Simulation summary

r2SCAN+SOC gives ZnGaAlF₆ (P312) a SOC-corrected r2SCAN band gap of 4.72 eV.
r2SCAN+U predicts that NaGaCr₂O₄ (P-3m1) has a formation energy per atom of -2.1 eV/atom.
r2SCAN+rVV10 predicts that amorphous SrO/Al₂O₃-doped SiO₂ (6.3 mol% SrO and 4.7 mol% Al₂O₃) (remark: a learned potential made the glass) has a mass density ρm of 2.44 g/cm^3.
HSE06 gives Th₄N₂As₂SO (C222) a calculated lowest direct bandgap of 0.965 eV and a median optical transition energy E_med of 4.333 eV.
r2SCAN predicts that BaIn₁₁Ga (C2/m) has a volume per atom of 28 Å³/atom.
r2SCAN predicts that LaYPd₃ (Cmcm) has an ε1 at 633 nm of 4.8 and an ε2 at 633 nm of 14.
PBEsol predicts that Sr₃Pd₂Au₃ (Cmcm) (wavelength: 633, thickness: 10) has a ⟨σ_abs⟩/V over the 400–700 nm band for a small sphere in H₂O of 24.1 μm² per μm³, a ⟨σ_abs⟩/V over the 700–1350 nm band for a small sphere in H₂O of 8.3 μm² per μm³ and an imaginary part of the interband dielectric function averaged over 800–2500 nm of 27.5.
r2SCAN+rVV10 predicts that Li2Ca3Mg2Al2N6 (P21/c) has a formation energy per atom of -1.2 eV/atom.
r2SCAN predicts that Ag₃CuS₂ (P1) has an elastic stiffness constant C44 of 13.4 GPa, an elastic stiffness constant C55 of 12.8 GPa, an elastic stiffness constant C66 of 9.9 GPa, an elastic stiffness constant C14 of 2.6 GPa, an elastic stiffness constant C15 of 5.2 GPa and an elastic stiffness constant C16 of -6.3 GPa.
r2SCAN+rVV10 predicts that Fm-3m PrH2(110) on Pmc21 AlGaN2(100) [wurtzite (11-20)], fit 2 (remark: this method failed a lab check: work of separation) has an ideal work of separation of 1.68 J/m^2.
r2SCAN predicts that Y₆PtS₅ (C2/m) has a total DOS at the Fermi energy calculated with SOC of 0.31 per eV per atom and a cohesive energy with SOC of 5.81 eV/atom.
r2SCAN gives Ni₄CuGe (C2/m) a Drude plasma energy ħΩ_p of 4.91 eV, a Fermi velocity vF (rms) of 3.66 ×10⁵ m/s, a figure of merit ρ0λ of 8.10 ×10⁻¹⁶ Ω m², an ωp,min of 4.50 eV, a maximum plasma frequency of 5.29 eV and a resistivity–mean free path product along the best axis of 7.33 ×10⁻¹⁶ Ω m².
r2SCAN gives Li₇Nb₂O₈ (P-1) a crystallographic density Dx of 3.63 g/cm^3 and an E_coh of 5.20 eV/atom.
r2SCAN with HSE06 band edges gives F on the Se site in Cu₆Zn₃Sn₃Se₄S₈ (Cm) (under growth conditions most conducive to the defect, on the 2a site at (0.22, 0, 0.42)) (remark: further charges may be stable) a formation energy at the VBM for charge state +1 of 0.65 eV, a formation energy at the VBM for charge state 0 of 1.41 eV and a formation energy at the VBM for charge state -1 of 2.03 eV.
r2SCAN gives YLuAl₂O₆ (P-3m1) an onset energy of strong light absorption (abs. coeff. 10/μm) of 5.814 eV, a reflectance R at λ = 589 nm of 9.857 %, a n(589 nm) of 1.915, a k at 589 nm of 0.000, a n(193 nm) of 2.417 and a k at 193 nm of 0.351.
r2SCAN gives amorphous Al₂O₃-doped SiO₂ (6.4 mol% Al₂O₃) (remark: a learned potential made the glass) a static relative permittivity of 4.011.
r2SCAN predicts that a neutral Te vacancy (site 3 of 4) in ordered Cd₀.₇₅Zn₀.₂₅Te (Pm) (32 atoms per supercell, pure elements as reference) has a defect formation energy of 2.8 eV.
r2SCAN+rVV10 predicts that ordered Al₁.₅Ga₀.₅Te₅ (Cm) has a calculated bandgap of 1.1 eV.
HSE06 with r2SCAN's spin-orbit shift predicts that SrFI on MoTe2 has a calculated band gap of MoTe₂ of 1.37 eV and a calculated band gap of SrFI of 5.42 eV.
r2SCAN+rVV10 gives ordered MnSe₁.₅S₀.₅ (Pm) a formation energy per atom of -0.7 eV/atom.
PBEsol gives ScKF₄ (P4/mmm) a lowest optical phonon frequency at Γ (imaginary shown as negative) of 127.9 1/cm, a relative permittivity εr (electronic contribution, averaged over directions) of 2.503, a static refractive index n(0) averaged over directions of 1.582 and a birefringence (ne − no) of -0.061.
r2SCAN+U gives PuP₂IO₈ (C2/m) a total magnetic moment per atom of 0.0 Bohr magnetons per atom.
PET-OMat-S (machine-learned potential) gives B₇N₆Sb (R3m) a volume per atom of 8 Å³/atom.
r2SCAN shifted to the HSE06 gap predicts that MgPtTeO₆ (P4₂nm) has a calculated absorption edge offset above Eg of 1.13 eV, a direct optical absorption onset E_onset at 10 μm⁻¹ of 3.98 eV, an α_direct at λ = 589 nm of 0.00 per μm and a maximum theoretical PV efficiency for a 0.5-micrometer-thick absorber (direct absorption only) of 1.7 %.